Calculated properties

[r2SCAN] hexagonal InPd6Ca [P-6m2]: interband ε2 (3 eV) = 8.6, interband ε2 (5 eV) = 5.2
[r2SCAN] cubic RuTaSb [F-43m]: bulk modulus = 192 GPa